Simulation summary

Cr4GaGeC2 (space group P-6m2) | r2SCAN | density: 6.54 g/cm³
BeCd2STe2 (space group #186) | r2SCAN | density: 5.230 g/cm³ | mean distance to the nearest neighbour: 2.477 Å | lattice constant a: 4.247 Å | lattice constant c: 21.19 Å | mean distance from the Cd site to its 4 nearest neighbours: 2.707 Å
SiH4 (space group C2/c), at 4 GPa | HSE06+D3 | density: 1.169 g/cm³ | mean distance to the nearest neighbour: 1.473 Å | shortest distance from H to its first shell of neighbours: 1.473 Å | longest distance from H to its first shell of neighbours: 1.475 Å
amorphous Ti0.74Hf0.19Ba0.07Ox | r²SCAN+rVV10 (remark: a learned potential made the glass) | density: 5.23 g/cm³